Calculated properties

HgHfCO (space group P3m1, No. 156) was studied in MACE-MPA-0 (machine-learned potential), where its conventional cell volume (Z = 1) equals 66.91 Å³.